Calculated properties

Cu₂TlO₂ (Imma, No. 74) by r²SCAN+U -> average volume of thallium atoms by Bader partitioning 25.7 Å^3, average volume of copper atoms by Bader partitioning 13.0 Å^3, average volume of oxygen atoms by Bader partitioning 11.8 Å^3
Mn2TiV3(PO4)6 (P1) by HSE06 -> computed energy band gap 1.8 eV